Lu2Au (Pnma) by r2SCAN → magnetic moment per atom 0.00 Bohr magnetons per atom
Heusler Ru2NbAl by r2SCAN → magnetic moment per atom 0.00 Bohr magnetons per atom
intermetallic Pd3HgCd2 (P4/mmm) by PBEsol → magnetic moment per atom 0.00 Bohr magnetons per atom
nickel bismuth selenide (Ni3Bi2Se2) (R-3m) by r2SCAN → magnetic moment per atom 0.00 Bohr magnetons per atom
Mg2ZrCd (R-3) by r²SCAN+rVV10 → magnetic moment per atom 0.06 Bohr magnetons per atom
Ta2Si (I4/mcm) by r2SCAN → magnetic moment per atom 0.00 Bohr magnetons per atom
potassium copper arsenide (K3Cu3As2) (R-3m) by r²SCAN+rVV10 → magnetic moment per atom 0.00 Bohr magnetons per atom
lithium silver chloride (LiAgCl4) (C2/m) by r2SCAN → magnetic moment per atom 0.00 Bohr magnetons per atom
Rb2Li5B7O14 (Ama2) by r2SCAN → magnetic moment per atom 0.00 Bohr magnetons per atom
sodium ruthenium tantalum oxide (Na2RuTaO6) (Fm-3m) by r2SCAN → magnetic moment per atom 0.00 Bohr magnetons per atom
strontium platinum tin antimonide (SrPtSn2Sb) (I4mm) by r2SCAN → magnetic moment per atom 0.00 Bohr magnetons per atom
sodium chromium fluoride (Na2CrF4) (P4/mmm) by r²SCAN+U → magnetic moment per atom 0.00 Bohr magnetons per atom
intermetallic PdAu4 (I4/m) by r2SCAN → magnetic moment per atom 0.00 Bohr magnetons per atom
lutetium zinc gallium oxide (LuZn3GaO6) (R3m) by HSE06 → magnetic moment per atom 0.00 Bohr magnetons per atom
intermetallic NbNiAl (Cmcm) by PBE → magnetic moment per atom 0.00 Bohr magnetons per atom
platinum aluminum oxide (PtAlO2) (R-3m) by HSE06 → magnetic moment per atom 0.00 Bohr magnetons per atom
lithium strontium rhenium hydride (LiSr2ReH6) (Fm-3m) by PBE → magnetic moment per atom 0.00 Bohr magnetons per atom
strontium palladium sulfide (SrPdS2) (Cmcm) by r2SCAN → magnetic moment per atom 0.00 Bohr magnetons per atom
plutonium ruthenium boride (PuRuB2) (Pnma) by PBE → magnetic moment per atom 1.08 Bohr magnetons per atom
lutetium chloride (LuCl3) (P63/mmc) by rev-vdW-DF2 → magnetic moment per atom 0.00 Bohr magnetons per atom
MgBe4CdAs4 (R3m) by HSE06 → magnetic moment per atom 0.00 Bohr magnetons per atom
C2H2I2 (P21/c) by r²SCAN+rVV10 → magnetic moment per atom 0.00 Bohr magnetons per atom
antifluorite Na2Po by r²SCAN+rVV10 → magnetic moment per atom 0.00 Bohr magnetons per atom
sodium indium oxide (Na5InO4) (P-42m) by r2SCAN → magnetic moment per atom 0.00 Bohr magnetons per atom
BaSc2OF6 (Amm2) by r2SCAN → magnetic moment per atom 0.00 Bohr magnetons per atom
calcium lutetium fluoride (Ca2LuF7) (Aem2) by r2SCAN → magnetic moment per atom 0.00 Bohr magnetons per atom
sodium tin antimonide (NaSnSb) (P63mc) by HSE06 → magnetic moment per atom 0.00 Bohr magnetons per atom
c-BN by HSE06 → magnetic moment per atom 0.00 Bohr magnetons per atom
L10 PtZn (P4/mmm) by r2SCAN → magnetic moment per atom 0.00 Bohr magnetons per atom
sodium ruthenium oxide (Na2RuO3) (C2/m) by r²SCAN+rVV10 → magnetic moment per atom 0.00 Bohr magnetons per atom
cobalt iron technetium oxide (CoFe2TcO6) (R3) by r²SCAN+U → magnetic moment per atom 0.40 Bohr magnetons per atom
CrFeB3 (Cmcm) by r2SCAN → magnetic moment per atom 0.00 Bohr magnetons per atom